Calculated properties

* Nb₂Ir₂InSb (space group No. 122): r2SCAN elastic modulus c11 278 GPa, elastic modulus c12 137 GPa, elastic modulus c13 138 GPa, elastic modulus c33 277 GPa, elastic modulus c44 77.6 GPa, elastic modulus c66 78.5 GPa
* PdNi₅ (space group No. 187): EAM (force field) (remark: without LO-TO splitting) highest Γ-point phonon frequency 297 cm-1